DFT (LDA) gives Ti2MoGe6 (C222) a unit cell volume of 267.4 Å³ and a number of formula units Z of 2.
r²SCAN+rVV10 predicts that the neptunium iodide NpI<sub>5</sub> (P-1) has a unit cell volume of 534.6 Å³ and a number of formula units Z of 2.